Calculated properties

Within OFR2, cubic IrPSe (P2$_1$3) is found to have a unit cell volume (12 atoms) of 196.9 Å³. Within DFT-LDA, tetragonal GaAlP$_2$ (P-4m2) is found to have a unit cell volume of 79.47 Å³ and a number of formula units Z of 1. Within r2SCAN meta-GGA, monoclinic RaReN$_3$ (C2/c) is found to have a unit cell volume (Z = 8) of 793.2 Å³ and a volume per atom of 19.83 Å³. monoclinic Hf$_2$Pt$_2$GaBi (Cm) was studied in DFT (PBEsol), where its unit cell volume (Z = 2) equals 247.7 Å³. Within DFT (PBEsol), tetragonal NiInSi (I4mm) is found to have a unit cell volume of 93.74 Å³ and a number of formula units Z of 2. Ba3Pd2Sb4 (C2/m) was studied in r2SCAN+rVV10, where its unit cell volume equals 562.0 Å³ and its number of atoms in the cell equals 18. Within MACE-MPA-0 (machine-learned potential), tetragonal Cr$_8$Co (I4/mmm) is found to have a unit cell volume (18 atoms) of 209.7 Å³. Within PET-OMAD-S (machine-learned potential), CsCl-type RhIn is found to have a unit cell volume of 32.41 Å³ and a number of formula units Z of 1. Within MACE-MPA-0 (machine-learned potential), orthorhombic LuAlLa$_6$O$_2$ (Pmma) is found to have a unit cell volume of 529.8 Å³ and a number of formula units Z of 2. Within r2SCAN meta-GGA, orthorhombic LaGaSi (Pmmm) is found to have a unit cell volume (6 atoms) of 135.1 Å³ and a volume per atom of 22.52 Å³. tetragonal Y$_3$Sc$_2$In$_2$N$_7$ (I4/mmm) was studied in r2SCAN meta-GGA, where its unit cell volume (28 atoms) equals 370.9 Å³. Within r2SCAN meta-GGA, zinc-blende hafnium nitride is found to have a unit cell volume (Z = 4) of 117.1 Å³.